DFT results

Task: estimate the DFT (PBEsol) result for the (001) surface of rock-salt YS [Fm-3m] (16.4 Å film).
Answer: surface energy 0.70 J/m²

Task: estimate the DFT (r2SCAN) result for the (101) surface plane of iron aluminum silicide (Fe4AlSi3) [P4/mmm] (terminated by AlSi over 2 Fe).
Answer: work function 5.01 eV

Task: estimate the DFT (r2SCAN) result for La3Pt2Au3 [Cmcm].
Answer: resistivity times mean free path along worst axis 54.8 ×10⁻¹⁶ Ω m²

Task: estimate the DFT (r2SCAN) result for Ge3O4 [Pbam] (evaluated at temperature T = 600 K).
Answer: lattice thermal conductivity 5.1 W/(m K), isotopically pure lattice thermal conductivity 5.1 W/(m K), lattice thermal conductivity in 100 nm grains 4.1 W/(m K), lattice thermal diffusivity 1.7 mm²/s, isochoric heat capacity 2.99 MJ/(m³ K) and heat capacity weighted anharmonic linewidth percent of frequency 4.3

Q: What does DFT (r2SCAN) give for ordered Ba0.5Sr0.5Ga3Al0.5In0.5 [Imm2] (ε_biax = +2% in the (010) plane)?
A: The theoretical band gap is 0.00 eV.

Task: estimate the r2SCAN+rVV10 result for Ga2GeO5 [P-1].
Answer: shear modulus 87 GPa and Young's modulus 221 GPa

Q: What does r2SCAN+D3(BJ) give for cesium gallium chloride (CsGaCl3) [Pm-3m] (relaxed from Pm-3m)?
A: The theoretical band gap is 0.00 eV.

Task: estimate the DFT (r2SCAN) result for lanthanum nickel ruthenium phosphide (LaNiRuP2) [I-4m2].
Answer: magnetic moment 0.11 μB per atom